DFT results

LAK predicts that La2CCl (space group R-3m) has a ΔH_f of -1.31 eV/atom.
DFT-PBEsol predicts that Na3NO3Se (space group R3c) has a static ε_r of 6.3.
DFT (r2SCAN) gives rhombohedral neodymium aluminum borate (remark: signs depend on the cell's orientation) a d11 coefficient for second-harmonic generation of -2.01 pm/V.
DFT (r2SCAN) gives Y5Ni2Bi (space group I4/mcm) a magnetic moment per atom of 0.00 μB/atom.
the study of doping limits (r2SCAN+rVV10, against HSE06's band edges) predicts that Cu3AsS4 (space group I-42m) has an n-type doping limit (E_CBM − E_F) of 0.07 eV and a p-type Fermi level limit above E_v of -1.09 eV.
hybrid DFT (HSE06) gives an interstitial Li atom complexed with a Fe-for-Ga substitution in hexagonal gallium nitride a (+1/0) charge transition level above the VBM of 2.00 eV and a (+1/0) charge transition level below the CBM of 1.19 eV.
DFT (r2SCAN) predicts that ZrAuIn (space group F-43m) has a bulk modulus B_0 of 119 GPa.
DFT (r2SCAN) gives AgGeSiP3 (space group Cm) a bulk modulus B_0 of 86 GPa.